With DFT (r2SCAN), we obtain for the interface between ScNi2 and AlN(000-1) an areal energy density of the interface of 1.65 J/m².

Calculations on the interface between Hf2Pd and GaN(10-10) with DFT (r2SCAN) yield an areal energy density of the interface of -0.54 J/m².

Calculations on the interface between ZrPt3 and SiGe(110) with DFT (r2SCAN) yield an areal energy density of the interface of 0.32 J/m².

With DFT (r2SCAN), we obtain for the interface between ScIr2 and GaN(0001) an areal energy density of the interface of 0.96 J/m².

Calculations on Nb3Ga on O-terminated diamond(001) with DFT (r2SCAN) yield an areal energy density of the interface of -4.04 J/m².

With DFT (r2SCAN), we obtain for the interface between Pd2B and Si(110) an areal energy density of the interface of -0.05 J/m².

With DFT (r2SCAN), we obtain for the interface between PdGe and Si(110) an areal energy density of the interface of 0.511 J/m².

Calculations on the interface between Sb and BeTe(110) with DFT (r2SCAN) yield an areal energy density of the interface of 0.718 J/m².

With DFT (r2SCAN), we obtain for IrGe on InAs(001) an areal energy density of the interface of 0.872 J/m².

With DFT (r2SCAN), we obtain for the interface between Ni3Si and Si(110), with segregated H an areal energy density of the interface of 0.64 J/m².

Calculations on the interface between Pt and AlGaSb2(110) with DFT (r2SCAN) yield an areal energy density of the interface of -2.21 J/m².

Calculations on ZrPt3 on InGaAs2(001) with DFT (r2SCAN) yield an areal energy density of the interface of 1.09 J/m².

With DFT (r2SCAN), we obtain for the interface between Mg2La and AlGaN2(000-1) an areal energy density of the interface of 0.03 J/m².

With DFT (r2SCAN), we obtain for the interface between RuGa and In2AsP(001) an areal energy density of the interface of 0.57 J/m².

Calculations on the interface between Cr and 6H-SiC(0001) with DFT (r2SCAN) yield an areal energy density of the interface of 2.27 J/m².